{"formula": "TiB4F3", "sg": "P4/mmm", "xc": "PBE", "unit cell volume [Å³]": 92.16, "number of atoms in the cell": 8}